DFT results

[r2SCAN] Mg6PdAg2 (P-3m1): Pd 4d orbital occupancy per atom = 9.7, EF-referenced center of mass of the occupied Pd 4d partial DOS = -3.01 eV, Ag 4d orbital occupancy per atom = 9.9, EF-referenced center of mass of the occupied Ag 4d partial DOS = -5.42 eV
[DD-RSH-CAM] Mg3ZnS4 (P-43m), Zn antisite on the S site: trap level Et − Ev (4+/3+) = 1.30 eV, trap depth Ec − Et (4+/3+) = 3.81 eV, trap level Et − Ev (3+/2+) = 1.32 eV, trap depth Ec − Et (3+/2+) = 3.78 eV, trap level Et − Ev (2+/+) = 3.21 eV, trap depth Ec − Et (2+/+) = 1.89 eV